{"formula": "calcium magnesium orthosilicate olivine", "xc": "DFT (r2SCAN)", "unit cell volume (Z = 4) [Å³]": 339.9}
{"formula": "InMg2CuS4", "sg": "I-42m, #121", "xc": "DFT (r2SCAN)", "cell volume V (16 atoms) [Å³]": 351.0}
{"formula": "FeTiSbO6", "sg": "P42nm", "xc": "r2SCAN+U", "unit-cell volume [Å³]": 196.0, "number of atoms in the cell": 18, "volume per atom [Å³]": 10.89}
{"formula": "Al5P2As3", "sg": "Imm2, #44", "xc": "DFT (r2SCAN)", "unit-cell volume [Å³]": 438.2, "number of formula units Z": 2}
{"formula": "V2NbSi6", "sg": "C222, #21", "xc": "PET-OMat-S (machine-learned potential)", "cell volume (18 atoms) [Å³]": 243.6}
{"formula": "NbPt4", "sg": "I4/m", "xc": "MACE-MPA-0 (machine-learned potential)", "unit cell volume (10 atoms) [Å³]": 160.3}
{"formula": "AgPdI3O9", "sg": "P-1, #2", "xc": "optB88-vdW", "volume of the conventional unit cell (Z = 2) [Å³]": 435.7}
{"formula": "Ca2O2F2", "sg": "P-3m1, #164", "xc": "r2SCAN+rVV10", "unit cell volume (6 atoms) [Å³]": 80.94, "volume per atom [Å³]": 13.49}
{"formula": "AuO", "sg": "I41/a", "xc": "DFT (r2SCAN)", "unit-cell volume (Z = 16) [Å³]": 456.8}
{"formula": "Cs2BaBe2F8", "sg": "R-3m", "xc": "DFT (r2SCAN)", "unit cell volume (hexagonal axes, 39 atoms) [Å³]": 649.0, "volume per atom [Å³]": 16.64}
{"formula": "GaAl4N5", "sg": "I-4, #82", "xc": "DFT (PBEsol)", "unit cell volume [Å³]": 213.1, "number of formula units Z": 2}
{"formula": "ZnNi5Te", "sg": "P4/mmm, #123", "xc": "DFT (r2SCAN)", "unit cell volume (Z = 1) [Å³]": 90.65}
{"formula": "Al2Tc3Si4", "sg": "C2, #5", "xc": "DFT (r2SCAN)", "conventional cell volume [Å³]": 237.2, "number of atoms in the cell": 18, "volume per atom [Å³]": 13.18}
{"formula": "indium(II) sulfide", "sg": "P6_3/mmc, #194", "xc": "r2SCAN+rVV10", "unit cell volume (Z = 4) [Å³]": 211.4}
{"formula": "diindium trisulfide", "sg": "R-3c, #167", "xc": "MACE-MPA-0 (machine-learned potential)", "unit cell volume (hexagonal axes, Z = 6) [Å³]": 678.9}
{"formula": "IrNi2Cu", "sg": "P4/mmm", "xc": "DFT (r2SCAN)", "volume of the conventional unit cell (Z = 1) [Å³]": 46.88}